Calculated properties

According to r²SCAN+rVV10, CsTlTiI6 (P312) has an energy above hull of 110 meV/atom, a cohesive energy of 2.82 eV/atom, a density of 4.42 g/cm³ and a formation energy with spin-orbit coupling of -0.933 eV/atom.
According to r²SCAN, Ba4AcIr3O12 (No. 12) has an energy above hull of 1 meV/atom, a cohesive energy of 5.52 eV/atom, a density of 8.15 g/cm³ and a formation energy with spin-orbit coupling of -2.178 eV/atom.